MgIn2S4 (I-42m) (at 300 K) was studied in r2SCAN+rVV10, where its frequency ω at which the normalized cumulative κL reaches 50% equals 42 cm⁻¹ and its frequency ω at which the normalized cumulative κL reaches 90% equals 80 cm⁻¹.

Within HSE06, a free-standing 2D crystal of CrOCl is found to have a valence band maximum below the vacuum level of 7.66 eV.

Within r2SCAN+rVV10 shifted to the HSE06 gap, Tl2SrPuCl8 (No. 10) is found to have a calculated absorption threshold measured from the band-gap energy of 0.09 eV, a photon energy hν at the 10 per micron onset of direct absorption of 4.85 eV, a linear absorption coefficient (direct transitions, 589 nm) of 3.8 per μm and an ideal solar conversion efficiency of a 0.5 micron thick PV cell without phonon-assisted absorption of 27.5 %.

MgTi4GaC2 (No. 187) was studied in r2SCAN, where its shortest Ti–C bond length equals 2.10 Å, its shortest Ti–Ga bond length equals 2.83 Å and its minimum Mg–Mg interatomic distance equals 3.08 Å.

BaCd2(PO4)2 (No. 148) was studied in r2SCAN, where its DOS effective mass md* of the conduction band equals 0.50 m₀, its CB effective density of states at 300 K equals 8.9e+18 cm^-3, its E_CB2 − E_CB1 equals 3.09 eV, its mh equals 3.0 m₀, its valence-band density-of-states effective mass equals 6.1 m₀ and its effective density of states at the valence band edge at 300 K equals 3.7e+20 cm^-3.

Within r2SCAN, Pr2MoO6 (No. 142) is found to have a shortest Mo–O bond length of 1.78 Å and a shortest Pr–O bond length of 2.35 Å.

CsTlIn2ICl3 (No. 6) was studied in LDA, where its calculated smallest direct gap equals 2.117 eV.

Within r2SCAN+U shifted to the HSE06 gap, Fe2NbV3(PO4)6 (No. 1) is found to have a calculated absorption threshold measured from the band-gap energy of 0.07 eV, a photon energy hν at the 10 per micron onset of direct absorption of 4.75 eV, a linear absorption coefficient (direct transitions, 589 nm) of 0.00 per μm and an ideal solar conversion efficiency of a 0.5 micron thick PV cell without phonon-assisted absorption of 8.3 %.

Within PBEsol, InAl3N2As2 (No. 156) (shear strain of +2.4% between the [1-100] and [11-20] directions) is found to have a near-Fermi-level density of states (DOS, window half-width ≈ 0.2 eV) of 0.090 states/eV per atom, an energy relative to the unstrained structure of 1.200 meV per atom and a shear stress σs of 0.840 GPa.

The point defect H_i (q = 0) in HfGe3O8 (No. 12) (relative to the pure elements, supercell of 36 atoms) was studied in vdW-DF2 (remark: doubtful: it includes the strain energy of another functional's geometry), where its defect formation enthalpy ΔHf equals 1.88 eV.

Within HSE06 + spin-orbit coupling, holes in La3Ga5HfO14 (P321) is found to have a S (600 K, doping 1e+18 cm⁻³) of 797 μV/K, a S (600 K, doping 1e+19 cm⁻³) of 598 μV/K, a S (600 K, doping 1e+20 cm⁻³) of 400 μV/K and a S (600 K, doping 1e+21 cm⁻³) of 202 μV/K.

Within r2SCAN, Zr5Ge2Sb (No. 140) is found to have an interband contribution to ε2 at 3 eV of 12 and an interband contribution to ε2 at 5 eV of 12.

Within r2SCAN, CuZnP2O7 (No. 5) is found to have a hole effective mass mh* at 8° to the [10−1] axis of 5.0 m₀, a mh at 21° to the (001) plane normal of 19 m₀ and an effective mass of holes in the b direction of 21 m₀.

amorphous silicon magnesium titanium oxide (Mg/(Si+Mg+Ti) = 0.35, Ti/(Si+Mg+Ti) = 0.09) was studied in a learned potential, where its mass density ρm equals 2.569 g/cm3, its number density of atoms equals 74.626 atoms/nm³ and its mean cation coordination number equals 4.341.

half-Heusler ScNiSb was studied in derived from AMSET without the carriers' screening of phonons (r2SCAN's bands fitted to HSE06's, with spin-orbit coupling), and from the phonons' Boltzmann equation (r2SCAN), where its ZT_max (p-type, T = 600 K, κph scaled from 300 K) equals 0.353.

Within r2SCAN, Ca3Ru2Ga9 (No. 71) is found to have a plasma frequency ωp of 3.24 eV, a √⟨v_F²⟩ of 3.73 ×10⁵ m/s, an electrical resistivity times electron MFP of 19.0 ×10⁻¹⁶ Ω m², a smallest intraband plasma frequency of 2.52 eV, a largest principal plasma frequency of 4.04 eV and a product of resistivity and electron mean free path along the most favourable axis of 13.6 ×10⁻¹⁶ Ω m².